Simulation summary

We ran r2SCAN+rVV10 shifted to the HSE06 gap on Mo₂Sb₂O₁₁ in R3̄m and found that its refractive index for 589 nm light polarised normal to the c axis is 1.98 and its real part of the refractive index for E ∥ c at 589 nm is 2.02. When Sr₃TiV₂O₉ in C2 is calculated with r2SCAN+U shifted to the HSE06 gap, the principal refractive index at 589 nm (15° from a) is 2.48, the refractive index n_b at 589 nm is 2.55 and the n (λ = 589 nm, E at 16° to c) is 2.59.